DFT results

| compound | symmetry | method | result | measured |
|---|---|---|---|---|
| PtS-type platinum(II) oxide | - | DFT (r2SCAN) | shear modulus G 45.3 GPa; modulus of elasticity 127 GPa; lateral contraction ratio ν 0.40; ρ 13.6 g/cc; bulk modulus 205 GPa; universal anisotropy index (5G_V/GR + KV/KR − 6) 1.4 | density = 14.1 g/cm³ (tetragonal, 298 K) |
| SrZn2AsN | Cmcm, No. 63 | DFT (r2SCAN) | shear modulus G 37.7 GPa; modulus of elasticity 97.3 GPa; lateral contraction ratio ν 0.29; ρ 5.82 g/cc; bulk modulus 77.2 GPa; universal anisotropy index (5G_V/GR + KV/KR − 6) 1.0 | - |
| Nb5RuIr4 | P4/mmm, No. 123 | DFT (r2SCAN) | shear modulus G 87.1 GPa; modulus of elasticity 236 GPa; lateral contraction ratio ν 0.35; ρ 14 g/cc; bulk modulus 266 GPa; universal anisotropy index (5G_V/GR + KV/KR − 6) 0.67 | - |
| Zr6RhSe2 | P-62m, No. 189 | DFT (r2SCAN) | shear modulus G 64.2 GPa; modulus of elasticity 165 GPa; lateral contraction ratio ν 0.29; ρ 7.47 g/cc; bulk modulus 128 GPa; universal anisotropy index (5G_V/GR + KV/KR − 6) 0.05 | - |
| ordered Sr2Sb0.5As0.5 | P4/mmm, No. 123 | r²SCAN+rVV10 | shear modulus G 18.6 GPa; modulus of elasticity 47.1 GPa; lateral contraction ratio ν 0.27; ρ 4.16 g/cc; bulk modulus 33.6 GPa; universal anisotropy index (5G_V/GR + KV/KR − 6) 0.89 | - |
| AgSeF5 | Cc | DFT (r2SCAN) | shear modulus G 6.4 GPa; modulus of elasticity 17.1 GPa; lateral contraction ratio ν 0.33; ρ 4.64 g/cc; bulk modulus 15.1 GPa; universal anisotropy index (5G_V/GR + KV/KR − 6) 1.9 | - |
| strontium molybdate(IV) | P4/mmm, No. 123 | r²SCAN+U | shear modulus G 89.8 GPa; modulus of elasticity 232 GPa; lateral contraction ratio ν 0.29; ρ 5.96 g/cc; bulk modulus 182 GPa; universal anisotropy index (5G_V/GR + KV/KR − 6) 0.60 | SrMoO3 (cubic perovskite, Pm-3m): shear modulus = 70 GPa; SrMoO3 (perovskite, Pm-3m): density = 6.12 g/cm³ (from unit-cell volume) |
| WMo6 | I4/mmm, No. 139 | DFT (r2SCAN) | shear modulus G 131 GPa; modulus of elasticity 341 GPa; lateral contraction ratio ν 0.30; ρ 11.5 g/cc; bulk modulus 280 GPa; universal anisotropy index (5G_V/GR + KV/KR − 6) 0.20 | - |
| K2Mn3F9 | Cmmm | r²SCAN+U | shear modulus G 32 GPa; modulus of elasticity 84 GPa | - |
| MoI3 | P63/mcm | r²SCAN+U+rVV10 | shear modulus G 6.3 GPa; modulus of elasticity 16.2 GPa; lateral contraction ratio ν 0.29; ρ 5.27 g/cc; bulk modulus 12.1 GPa; universal anisotropy index (5G_V/GR + KV/KR − 6) 3.4 | - |
| K2Ce2Se5 | Cmce | r²SCAN+rVV10 | shear modulus G 19 GPa; modulus of elasticity 49 GPa | - |
| Sr4IrZn3 | Pmm2 | DFT (r2SCAN) | shear modulus G 14.6 GPa; modulus of elasticity 37.9 GPa; lateral contraction ratio ν 0.30; ρ 5.19 g/cc; bulk modulus 30.6 GPa; universal anisotropy index (5G_V/GR + KV/KR − 6) 1.2 | - |
| Cs2Tb6N2Te7 | C2/m, No. 12 | r²SCAN+rVV10 | shear modulus G 18 GPa; modulus of elasticity 46 GPa | - |
| Sc3FeRu4 | P4/mmm, No. 123 | DFT (r2SCAN) | shear modulus G 70.9 GPa; modulus of elasticity 186 GPa; lateral contraction ratio ν 0.31; ρ 7.98 g/cc; bulk modulus 164 GPa; universal anisotropy index (5G_V/GR + KV/KR − 6) 0.08 | - |
| Si6BAs | R3m, No. 160 | DFT (r2SCAN) | shear modulus G 77 GPa; modulus of elasticity 184 GPa | - |
| Sc4CoAl | F-43m, No. 216 | DFT (r2SCAN) | shear modulus G 31.2 GPa; modulus of elasticity 82.4 GPa; lateral contraction ratio ν 0.32; ρ 3.69 g/cc; bulk modulus 77.3 GPa | - |
| Ba2In2Ga | C2/m | DFT (r2SCAN) | shear modulus G 18.8 GPa; modulus of elasticity 46.6 GPa; lateral contraction ratio ν 0.24; ρ 5.31 g/cc; bulk modulus 29.4 GPa; universal anisotropy index (5G_V/GR + KV/KR − 6) 0.41 | - |
| C8H8ClN3S | P-1 | r²SCAN+rVV10 | shear modulus G 6.8 GPa; modulus of elasticity 17.7 GPa; lateral contraction ratio ν 0.30; ρ 1.57 g/cc; bulk modulus 12.0 GPa; universal anisotropy index (5G_V/GR + KV/KR − 6) 8.8 | - |
| Ba2ZrVO6 | I4/mmm | r²SCAN+U | shear modulus G 103 GPa; modulus of elasticity 256 GPa; lateral contraction ratio ν 0.24; ρ 6.29 g/cc; bulk modulus 165 GPa; universal anisotropy index (5G_V/GR + KV/KR − 6) 0.03 | - |
| C16H18N4Na2O12V2 | P-1 | r²SCAN+rVV10 | shear modulus G 7.7 GPa; modulus of elasticity 20.1 GPa; lateral contraction ratio ν 0.31; ρ 1.88 g/cc; bulk modulus 16.2 GPa; universal anisotropy index (5G_V/GR + KV/KR − 6) 5.1 | - |
| Sc2Mg3Ni2 | Cmmm, No. 65 | DFT (r2SCAN) | shear modulus G 27 GPa; modulus of elasticity 71 GPa | - |
| Mn3Al5 | Cmmm, No. 65 | DFT (r2SCAN) | shear modulus G 86.0 GPa; modulus of elasticity 200 GPa; lateral contraction ratio ν 0.16; ρ 4.40 g/cc; bulk modulus 99.1 GPa; universal anisotropy index (5G_V/GR + KV/KR − 6) 0.31 | - |
| Sr3Al3Si2 | Cmcm, No. 63 | DFT (r2SCAN) | shear modulus G 34 GPa; modulus of elasticity 83 GPa | - |
| Ge2Sb4Se3 | P-3m1, No. 164 | r²SCAN+D4 | shear modulus G 18 GPa; modulus of elasticity 46 GPa | - |
| RbLiZn2O3 | P4_2/mnm, No. 136 | DFT (r2SCAN) | shear modulus G 37.7 GPa; modulus of elasticity 98.1 GPa; lateral contraction ratio ν 0.30; ρ 4.96 g/cc; bulk modulus 82.1 GPa; universal anisotropy index (5G_V/GR + KV/KR − 6) 0.12 | - |
| La2Pd3Si2 | C2/m, No. 12 | DFT (r2SCAN) | shear modulus G 35.3 GPa; modulus of elasticity 94.5 GPa; lateral contraction ratio ν 0.34; ρ 7.69 g/cc; bulk modulus 95.9 GPa; universal anisotropy index (5G_V/GR + KV/KR − 6) 0.78 | - |
| Sc3ZrAl8 | R3m, No. 160 | DFT (r2SCAN) | shear modulus G 87.3 GPa; modulus of elasticity 204 GPa; lateral contraction ratio ν 0.17; ρ 3.43 g/cc; bulk modulus 102 GPa; universal anisotropy index (5G_V/GR + KV/KR − 6) 0.02 | - |
| Zr3Ir2PdZnGa2 | Amm2 | DFT (r2SCAN) | shear modulus G 59.7 GPa; modulus of elasticity 160 GPa; lateral contraction ratio ν 0.34; ρ 10.4 g/cc; bulk modulus 160 GPa; universal anisotropy index (5G_V/GR + KV/KR − 6) 1.5 | - |
| CaMg2(PO4)2 | P-3, No. 147 | DFT (r2SCAN) | shear modulus G 32.6 GPa; modulus of elasticity 87.3 GPa; lateral contraction ratio ν 0.34; ρ 2.66 g/cc; bulk modulus 90.1 GPa; universal anisotropy index (5G_V/GR + KV/KR − 6) 0.43 | - |
| TiNi6Ge | P4/mmm, No. 123 | DFT (r2SCAN) | shear modulus G 100 GPa; modulus of elasticity 260 GPa; lateral contraction ratio ν 0.30; ρ 8.76 g/cc; bulk modulus 214 GPa; universal anisotropy index (5G_V/GR + KV/KR − 6) 0.58 | - |
| Pt3TeS8 | R-3m, No. 166 | r²SCAN+rVV10 | shear modulus G 21.0 GPa; modulus of elasticity 53.7 GPa; lateral contraction ratio ν 0.28; ρ 6.40 g/cc; bulk modulus 29.6 GPa; universal anisotropy index (5G_V/GR + KV/KR − 6) 5.4 | - |
| ZrPtSn | F-43m, No. 216 | DFT (r2SCAN) | shear modulus G 70.5 GPa; modulus of elasticity 182 GPa; lateral contraction ratio ν 0.29; ρ 10.4 g/cc; bulk modulus 146 GPa; universal anisotropy index (5G_V/GR + KV/KR − 6) 0.07 | - |